[PBE] PdNiSe4 [P2/m]: density of states within about 0.4 eV of the Fermi energy = 0.434 states/eV per atom, Voigt–Reuss–Hill shear modulus = 20.09 GPa, VRH-averaged elastic modulus E = 52.88 GPa, largest normal-mode wavenumber at the simulation cell's Brillouin-zone center = 257.3 cm^-1
[vdW-DF2] Mo₃WHf₂N₆ [P3m1], uniaxial strain ∥ [0001]: +1.6%, transverse dimensions constant: density of states within about 0.4 eV of the Fermi energy = 0.419 states/eV per atom
[PBE] Al₂RuCo [P4/mmm], m/n superlattice, m = 1, n = 1: density of states within about 0.4 eV of the Fermi energy = 0.564 states/eV per atom
[PBEsol] fluorite-type CoSi2 [Fm-3m]: density of states within about 0.4 eV of the Fermi energy = 0.326 states/eV per atom, Voigt–Reuss–Hill shear modulus = 81.82 GPa, VRH-averaged elastic modulus E = 215.4 GPa, c11 = 274.3 GPa, c12 = 156.7 GPa, c44 = 102.1 GPa [measured: Young's modulus 160 GPa, C11 225 GPa (single crystal, 298 K, ultrasonic), C12 138 GPa (single crystal, 298 K, ultrasonic), C44 84 GPa (single crystal, 298 K, ultrasonic)]
[PBE] CuY [Pm3̄m]: density of states within about 0.4 eV of the Fermi energy = 0.734 states/eV per atom
[vdW-DF] molybdenum monoarsenide [P6₃/mmc]: density of states within about 0.4 eV of the Fermi energy = 0.542 states/eV per atom
[r2SCAN] Hf2Zr2TiN5 [R3m], neutral Hf-on-Ti antisite, 40-atom cell: density of states within about 0.4 eV of the Fermi energy = 0.317 states/eV per atom
[PBE] Eu₂STe [P4/mmm]: density of states within about 0.4 eV of the Fermi energy = 0.198 states/eV per atom, near-EF spin polarization = 83.03 %, max. atomic spin moment ms = 7.043 Bohr magnetons
[PBE] rock-salt tin carbide (remark: doubtful): density of states within about 0.4 eV of the Fermi energy = 0.365 states/eV per atom
[PBE] Ir₃PdSi₈ [Cmmm]: density of states within about 0.4 eV of the Fermi energy = 0.271 states/eV per atom
[GFN1-xTB (tight binding)] MoNbS₄ [Pmma]: density of states within about 0.4 eV of the Fermi energy = 0.573 states/eV per atom
[r2SCAN] A15 PtNb₃ (remark: doubtful): density of states within about 0.4 eV of the Fermi energy = 0.973 states/eV per atom
[LAK] W2CoNiSi8 [P2/m]: density of states within about 0.4 eV of the Fermi energy = 0.254 states/eV per atom
[PBEsol] SnGe₃ [P4̄m2]: density of states within about 0.4 eV of the Fermi energy = 0.079 states/eV per atom, enthalpy of mixing ΔH_mix with respect to pure Fd3̄m germanium and Fd3̄m tin = 39.11 meV atom⁻¹
[vdW-DF-cx] A15 SnZr₃, Ge_Sn, dopant: Ge, 25%: density of states within about 0.4 eV of the Fermi energy = 1.213 states/eV per atom
[PBE+D3(BJ)] Re₂Nb₂S₅Se₃ [P3m1]: density of states within about 0.4 eV of the Fermi energy = 0.667 states/eV per atom, near-EF spin polarization = 3.79 %